First-principles data

Calculations on Be on Si's site next to Sc on Si's site in 4H-SiC (P63mc) with DFT-HSE06 (remark: Be_Si–Sc_Si can rearrange into a lower defect; shallow levels aren't counted) yield a lowest stable charge of -3 e. Calculations on Hf3TaGa2 (Fmm2) with DFT-r2SCAN yield a mean interband ε2 from 800 to 2500 nm of 29. With DFT-r2SCAN, we obtain for the (10-11) surface of Mn2Fe(CN)6 (manganous ferrocyanide) (P-31m, No. 162) (terminated by a half layer of N over C, a half layer of N and MnC) a filled surface states above valence top of 0.45 eV, an empty surface states below conduction bottom of 0.19 eV and a tensile surface stress averaged over directions of 0.4 N/m. Calculations on IrMo5V6 (Immm, No. 71) with DFT-r2SCAN yield a plasma frequency of 5.74 eV, a rms Fermi velocity of 5.86 ×10⁵ m/s, a resistivity times mean free path of 9.26 ×10⁻¹⁶ Ω m², a lowest plasma frequency of 5.51 eV, a highest plasma frequency of 5.94 eV and a resistivity times mean free path along best axis of 8.90 ×10⁻¹⁶ Ω m².